{"compound": "Sc2TiO", "space_group": "P63/mmc", "system": "on the lattice of Sc2ZrO", "method": "PBEsol+DMFT", "largest local d moment surviving at long times in the paramagnet [μB]": 0.299, "largest unscreened (instantaneous) d-shell local moment [μB]": 1.713, "quasiparticle mass enhancement 1/Z": 1.123}
{"compound": "rhombohedral MgNiSn2O6", "space_group": "No. 146", "method": "PBEsol+DMFT", "largest local d moment surviving at long times in the paramagnet [μB]": 1.888, "largest unscreened (instantaneous) d-shell local moment [μB]": 1.919}
{"compound": "rhombohedral La3Mn2Sb3O14", "space_group": "No. 166", "system": "substitutional Bi impurity at the Sb site, 1/6 substitution", "method": "PBEsol+DMFT", "largest local d moment surviving at long times in the paramagnet [μB]": 4.843, "largest unscreened (instantaneous) d-shell local moment [μB]": 4.859}
{"compound": "Mg2Fe2Ge2N", "space_group": "C2/m", "system": "+1% biaxial strain in the (010) plane", "method": "PBEsol+DMFT", "largest local d moment surviving at long times in the paramagnet [μB]": 0.356, "largest unscreened (instantaneous) d-shell local moment [μB]": 1.810, "quasiparticle mass enhancement 1/Z": 1.411}
{"compound": "hexagonal VSn2 (0001)", "space_group": "No. 181", "system": "12.1-Å-thick slab", "method": "PBEsol+DMFT", "largest local d moment surviving at long times in the paramagnet [μB]": 2.912, "largest unscreened (instantaneous) d-shell local moment [μB]": 3.253}
{"compound": "trigonal Rh7Co2 (0001)", "space_group": "No. 162", "system": "12.8-Å-thick slab", "method": "PBEsol+DMFT", "remark": "not the ground state", "largest local d moment surviving at long times in the paramagnet [μB]": 1.132, "largest unscreened (instantaneous) d-shell local moment [μB]": 1.788, "quasiparticle mass enhancement 1/Z": 1.844}
{"compound": "monoclinic CrTi3P4", "space_group": "No. 10", "method": "PBEsol+DMFT", "remark": "not the ground state", "largest local d moment surviving at long times in the paramagnet [μB]": 1.778, "largest unscreened (instantaneous) d-shell local moment [μB]": 2.528}
{"compound": "TiAl2", "space_group": "I41/amd", "system": "at 15 GPa", "method": "PBEsol+DMFT", "largest local d moment surviving at long times in the paramagnet [μB]": 0.093, "largest unscreened (instantaneous) d-shell local moment [μB]": 1.652, "quasiparticle mass enhancement 1/Z": 1.130}
{"compound": "monoclinic Pt2Ni5 (100)", "space_group": "No. 12", "system": "11.9-Å-thick slab", "method": "PBEsol+DMFT", "largest local d moment surviving at long times in the paramagnet [μB]": 0.727, "largest unscreened (instantaneous) d-shell local moment [μB]": 1.064, "quasiparticle mass enhancement 1/Z": 2.404}
{"compound": "tetragonal Ni5In2Sn", "space_group": "No. 139", "method": "PBEsol+DMFT", "largest local d moment surviving at long times in the paramagnet [μB]": 0.297, "largest unscreened (instantaneous) d-shell local moment [μB]": 1.031, "quasiparticle mass enhancement 1/Z": 1.566}
{"compound": "tetragonal Fe2PtPdNi2 (110)", "space_group": "No. 123", "system": "5.6-Å-thick slab", "method": "PBEsol+DMFT", "largest local d moment surviving at long times in the paramagnet [μB]": 2.881, "largest unscreened (instantaneous) d-shell local moment [μB]": 2.987}
{"compound": "Ta4RuCo7", "space_group": "P2/m", "system": "-1.2% biaxial strain in the (001) plane", "method": "PBEsol+DMFT", "largest local d moment surviving at long times in the paramagnet [μB]": 0.260, "largest unscreened (instantaneous) d-shell local moment [μB]": 1.510, "quasiparticle mass enhancement 1/Z": 1.340}
{"compound": "monoclinic Mo2VS3Se3", "space_group": "No. 8", "method": "PBEsol+DMFT", "largest local d moment surviving at long times in the paramagnet [μB]": 0.316, "largest unscreened (instantaneous) d-shell local moment [μB]": 1.809, "quasiparticle mass enhancement 1/Z": 1.222}
{"compound": "Fe2NiGa inverse Heusler alloy (110)", "system": "6.0-Å-thick slab", "method": "PBEsol+DMFT", "largest local d moment surviving at long times in the paramagnet [μB]": 2.571, "largest unscreened (instantaneous) d-shell local moment [μB]": 2.770}
{"compound": "cubic Cr3Sn", "space_group": "No. 223", "method": "PBEsol+DMFT", "largest local d moment surviving at long times in the paramagnet [μB]": 0.358, "largest unscreened (instantaneous) d-shell local moment [μB]": 2.093, "quasiparticle mass enhancement 1/Z": 1.447}
{"compound": "cubic Ba2MnCrO6", "space_group": "No. 225", "system": "at a pressure of 10 GPa", "method": "PBEsol+DMFT", "largest local d moment surviving at long times in the paramagnet [μB]": 2.777, "largest unscreened (instantaneous) d-shell local moment [μB]": 3.015}